Calculated properties

TiHfCN (R3m) | r2SCAN+rVV10 | magnetic moment per formula unit 0.00 μB
ZrScC (Imma) | DFT-r2SCAN | magnetic moment per formula unit 0.00 μB
VK<sub>2</sub>SbSe<sub>2</sub>S<sub>3</sub> (Pnma) | r2SCAN+rVV10 | magnetic moment per formula unit 0.00 μB
In<sub>2</sub>CdSe<sub>2</sub>S<sub>2</sub> (F-43m) | DFT-r2SCAN | magnetic moment per formula unit 0.00 μB
ε-FeSi (P213) | HSEsol (remark: in its own antiferromagnetic order) | magnetic moment per formula unit 0.00 μB
LaBO3 (R-3c) | DFT-PBE | magnetic moment per formula unit 0.00 μB
Zn<sub>3</sub>HgS<sub>4</sub> (I-42m) | DFT-r2SCAN | magnetic moment per formula unit 0.00 μB
HgGd<sub>2</sub>Na<sub>2</sub>O<sub>5</sub> (P2<sub>1</sub>/m) | DFT-r2SCAN | magnetic moment per formula unit 0.00 μB